Simulation summary

At the r2SCAN+rVV10 level, HgSiAsH [No. 156] shows an ab-plane effective electron mass of 0.21 m₀ and an electron effective mass along [001] of 0.41 m₀.

According to HSE06, HgCd3S2Te2 [P3m1] has a conduction-band effective mass of 0.09 m₀.

According to r²SCAN, Ga$_{4}$CaSr [No. 71] has a width of the photon-energy range with hyperbolic dispersion of 0.00 eV and an absorptive part ε$_{2}$ of the interband dielectric function averaged from 800 to 2500 nm of 14.

According to r2SCAN + spin-orbit coupling, electron transport in UPbBa$_{2}$O$_{6}$ [No. 225] (remark: The undoped crystal's own electrons and holes change the coefficient by 10 μV/K or more up to 10¹⁹ per cm³ at 600 K and up to 10²⁰ at 900 K, and the second set's often at heavier doping and lower temperature too. Those values, of which some even have their sign reversed, hang on the gap, and on giving electrons and holes the same relaxation time. r2SCAN usually makes a gap too narrow. HSE06 gives these bands a gap of 2.46 eV; The electrons are so heavy that they may hop rather than move in bands, which the calculation assumes) has a Seebeck coefficient S at T = 900 K and doping concentration 1e+18 cm⁻³ of 716 μV K⁻¹, a Seebeck coefficient S at T = 900 K and doping concentration 1e+19 cm⁻³ of 780 μV K⁻¹, a Seebeck coefficient S at T = 900 K and doping concentration 1e+20 cm⁻³ of 107 μV K⁻¹ and a Seebeck coefficient S at T = 900 K and doping concentration 1e+21 cm⁻³ of -217 μV K⁻¹.

At the r2SCAN with HSE06 band edges level, interstitial O in ZrHf$_{3}$O$_{8}$ [No. 2] (at the defect's most favorable μ limit) shows a formation energy for E$_{F}$ in the middle of the band gap of 1.93 eV.

At the PBEsol level, ZnPtSr [No. 187] shows a lowest ω$_{opt}$(Γ) (< 0 if imaginary) of 88.44 1/cm.

According to r²SCAN, a film of Au$_{3}$Al on alumina (remark: a learned potential made the glass; this method failed a lab check: effective work function on HfO₂) has a Φ$_{m}$,eff of 4.346 eV.

According to PBEsol, AlZnMg [No. 63] has an electron-phonon resistivity at 300 K of 8.5 μΩ cm.

According to PBEsol, TeSe$_{3}$O [No. 1] ((001) in-plane biaxial strain of -1.5%) (remark: doubtful) has a reciprocal of the direction-averaged inverse hole effective mass of 0.733 m₀.

At the r²SCAN level, a random alloy of Y0.75Sc0.25B2 [P6/mmm] shows an average volume per atom of 11.7 Å³ per atom.

At the r²SCAN level, Pa$_{2}$EuO$_{6}$ [No. 164] shows an electronic density of states N(E$_{F}$) with SO coupling of 0.90 per eV per atom.

At the r²SCAN level, MnZrSi [No. 189] shows a ΔE$_{f}$ of -0.76 eV atom⁻¹.